{"formula": "ordered zinc-blende Si₀.₅Ge₀.₅", "case": "Zn hopping between interstitial positions, net charge 0", "xc": "RPA+ on r²SCAN's orbitals", "remark": "r2SCAN's gap at that k-point is only 0.21 eV in one structure, and the RPA is unsure at small gaps", "ΔE_m for three-dimensional migration [eV]": 1.00}
{"formula": "monoclinic strontium chromate(VI)", "case": "Sr vacancy hopping, ion charge: 2, path: the easiest", "xc": "HSE06 on a learned potential's paths", "E_mig [eV]": 1.78}
{"formula": "BeO", "case": "Ti migration by the interstitial mechanism, wurtzite, charge +4", "xc": "DFT-r2SCAN", "remark": "In r2SCAN another form that isn't compact lies up to 0.1 eV below the one that the barrier counts from; this method missed its lab check", "migration barrier in the (0 0 1) plane [eV]": 2.04}
{"formula": "La2O3", "case": "F migration by the interstitial mechanism, hexagonal, charge -1", "xc": "RPA+ on r²SCAN's orbitals", "remark": "this method missed its lab check", "migration barrier in the (0 0 1) plane [eV]": 1.43}
{"formula": "zircon-type hafnium(IV) silicate", "case": "H hopping between interstitial positions, singly positive", "xc": "DFT-HSE06", "ΔE_m ([0 0 1] direction) [eV]": 0.39}
{"formula": "ordered crystalline indium gallium zinc oxide", "case": "Li hopping between interstitial positions, singly positive", "xc": "CCSD(T) embedded in RPA+", "remark": "this method missed its lab check", "barrier height for migration in the [0 1 0] direction [eV]": 0.34}
{"formula": "zinc-blende indium monophosphide", "case": "Si hopping between interstitial positions, doubly positive", "xc": "DFT-r2SCAN", "ΔE_m for 3D migration [eV]": 1.26}
{"formula": "Ni", "sg": "Fm-3m", "case": "Pt migration by the vacancy mechanism, fcc, on Ni's site, paired with a vacancy of Ni", "xc": "DFT-r2SCAN", "ΔE_m for 3D migration [eV]": 1.54, "max. E_TS over solute jumps [eV]": 1.54, "diffusional activation energy [eV]": 2.91, "E_form(vacancy) [eV]": 1.52, "vacancy–solute binding energy (positive values indicate attraction) [eV]": 0.15, "measured": "Ni (Fm-3m): activation energy of diffusion 287 kJ/mol (for Pt, dilute)"}
{"formula": "wurtzite zinc monoxide", "case": "vacancy-assisted diffusion of substitutional S on O sites, net charge 0", "xc": "DFT-r2SCAN", "remark": "In r2SCAN, at the highest saddle, a mostly filled level lies 0.18 eV above the host's conduction edge, so with that method's gap the defect may not hold this charge there; this method missed its lab check", "migration barrier in the (0 0 1) plane [eV]": 2.69}
{"formula": "Li₂O (dilithium oxide)", "sg": "Fm3̄m", "case": "Li hopping between interstitial positions, ion charge: 1, path: the easiest", "xc": "HSE06 on a learned potential's paths", "E_mig [eV]": 0.54}
{"formula": "M-fergusonite lutetium orthoniobate", "case": "O vacancy hopping, ion charge: -2, path: the easiest", "xc": "HSE06 on a learned potential's paths", "E_mig [eV]": 0.62}
{"formula": "WSe2", "sg": "P63/mmc", "case": "As migration by the interstitial mechanism, bulk 2H, charge +1, unpaired electrons: 2", "xc": "DFT-r2SCAN", "remark": "r2SCAN's barrier changed by -0.17 eV from the smaller supercell to the larger, so it may not be converged in the cell's size", "migration barrier in the (0 0 1) plane [eV]": 0.33}
{"formula": "ZnTe", "case": "Cr migration by the interstitial mechanism, zinc-blende, charge +1, unpaired electrons: 5", "xc": "RPA+ on r²SCAN's orbitals", "remark": "this method missed its lab check", "ΔE_m for three-dimensional migration [eV]": 0.29}
{"formula": "zinc-blende ZnSe", "case": "Mg hopping between interstitial positions, doubly positive", "xc": "RPA+ on r²SCAN's orbitals", "remark": "this method missed its lab check", "ΔE_m for three-dimensional migration [eV]": 0.83}
{"formula": "3C-carborundum", "case": "As hopping between interstitial positions, singly positive, unpaired electrons: 2", "xc": "DFT-HSE06", "remark": "If the spin changes on the way, to 0 unpaired electrons, the barrier in r2SCAN could be as low as 3.18 eV; If the spin changes on the way, to 0 unpaired electrons, the barrier in HSE06 could be as low as 3.10 eV; this method missed its lab check", "ΔE_m for three-dimensional migration [eV]": 3.33}
{"formula": "rutile titanium(IV) oxide", "case": "vacancy-assisted diffusion of substitutional Y on Ti sites, net charge -5", "xc": "DFT-HSE06", "remark": "The guest and the vacancy have formal charges of one sign, so they may repel, and be kept together only by the definition", "ΔE_m ([0 0 1] direction) [eV]": 2.04, "max. E_TS over solute jumps [eV]": 1.59}